First-principles data

Q: What does DFT (r2SCAN) give for stannite ZnCu2GeTe4 (+1% (110) biaxial strain)?
A: The strain normal to the (110) plane is -0.702 %.

Q: What does r²SCAN+rVV10 give for Mn2Cl2BrI [No. 160] (+1% uniaxial strain parallel to [0001])?
A: The magnetic moment is 1.67 μB per atom.

Task: estimate the r²SCAN+rVV10 result for AlAgTeSe [No. 9].
Answer: highest phonon frequency 369 cm-1, highest longitudinal phonon frequency at gamma 369 cm-1, mean phonon frequency 158 cm-1, Debye temperature of the mean phonon frequency 302 K, widest phonon gap 109 cm-1 and zero point energy 29.3 meV/atom

Task: estimate the LAK result for CuAl2-type FeGe2 (+1.5% uniaxial strain parallel to [001]).
Answer: reflectance at 589 nm 56.10 %, refractive index at 589 nm 3.583, extinction coefficient at 589 nm 3.412, refractive index at 193 nm 1.075 and extinction coefficient at 193 nm 2.861

Q: What does DFT (PBEsol) give for Ca2La4SrBaO10 [No. 97]?
A: The lowest optical phonon at the zone centre (negative if imaginary) is -76.75 cm⁻¹, the mean electronic relative permittivity is 4.661, the long-wavelength refractive index (mean over directions) is 2.159 and the birefringence (extraordinary less ordinary index) is -0.028.

Task: estimate the r²SCAN+U result for HfNi2BaO6 [No. 71].
Answer: density 6.81 g/cm³

Q: What does DFT (PBEsol) give for Ta5WCo4 [P4/mmm]?
A: The volume is 14.4 Å³ per atom.

Q: What does DFT (r2SCAN) give for a (100)-oriented surface of wollastonite-2M (CaSiO3) (O termination above Si, 2 O and O)?
A: The calculated gap at face is 3.88 eV.

Q: What does DFT (r2SCAN) give for the (021) surface of PdSeO4 [C2/c] (ending in O over half a plane of Pd and Se)?
A: The tensile surface stress averaged over directions is 0.2 N/m.

Q: What does r²SCAN+U give for Ni2SrO4 [No. 11] (300 K)?
A: The lattice thermal conductivity (a) is 7.3 W/(m K), the lattice thermal conductivity (b) is 3.4 W/(m K) and the lattice thermal conductivity (c) is 5.0 W/(m K).

Task: estimate the DFT (r2SCAN) result for CsAsCl4 [P21].
Answer: density 2.87 g/cm³, energy above competing phases 45 meV/atom and cohesive energy 2.77 eV/atom

Q: What does r²SCAN with HSE06 band edges give for the amorphous Al2O3/crystalline V3TaN4 interface, with 2 interfacial O atoms per nm² (remark: a learned potential made the glass; doubtful)?
A: The hole barrier is 3.88 eV.

Q: What does r²SCAN+rVV10 give for Na (110)/Cr3C2 (001), fit 2?
A: The work of separation is 1.39 J/m², the shortest distance across is 2.80 Å and the contact potential is -1.85 eV.

Q: What does optB88-vdW give for HfTiNb2Si4 [Pmmm] (remark: doubtful: it includes the strain energy of another functional's geometry)?
A: The formation energy is -0.33 eV per atom.

Task: estimate the PBEsol+DMFT at 600 K, paramagnetic result for V6Sr5O18 [No. 47].
Answer: mass enhancement by DMFT 1.46, electronic heat capacity coefficient γ by DMFT, per formula unit 41.0 mJ/(mol K²), largest instantaneous local moment along one axis by DMFT 1.60 μB, paramagnet's largest lasting local moment along one axis by DMFT 0.39 μB and paramagnet's gap by DMFT 0.0 eV

Q: What does r²SCAN+U give for SrLaFeVO6 [P1]?
A: The distance to the next valence band of its spin is 0.06 eV.